r²SCAN+U predicts that CrRuCl6 (R3) has a volumetric mass density of 3.21 g/cm3 and a formation energy with respect to competing phases of 6 meV/atom.
r²SCAN gives MnGeIrO6 (P-42_1m) a volumetric mass density of 7.87 g/cm3, a formation energy with respect to competing phases of 32 meV/atom and an atomisation energy per atom of 5.03 eV/atom.
In experiments on Fe2O3 (R-3c), the density is 5.26 g/cm³ (α (hematite)) and the cohesive energy is 2404.3 kJ/mol (298 K). GGA-PBE predicts that alpha-Fe2O3 (R-3c) has a volumetric mass density of 4.95 g/cm3 and an atomisation energy per atom of 4.86 eV/atom.
As measured, RbClO3 (R3m) has a density of 3.19 g/cm³ (given as specific gravity). r²SCAN+rVV10 gives RbClO3 (R3m) a volumetric mass density of 3.39 g/cm3, a formation energy with respect to competing phases of 72 meV/atom and an atomisation energy per atom of 3.02 eV/atom.
r²SCAN gives Mn3InCr2O9 (P63cm) a volumetric mass density of 5.54 g/cm3 and an atomisation energy per atom of 5.07 eV/atom.
GGA-PBE gives MnNaO4 (C2/m) a volumetric mass density of 1.70 g/cm3, a formation energy with respect to competing phases of 11 meV/atom and an atomisation energy per atom of 4.39 eV/atom.
LDA gives LaPt2Al3 (C2/m) a volumetric mass density of 9.29 g/cm3 and a density of states at the Fermi level of 0.46 per eV per atom.
r²SCAN+rVV10 predicts that PbCaCl6 (R-3) has a volumetric mass density of 3.58 g/cm3 and an atomisation energy per atom of 3.23 eV/atom.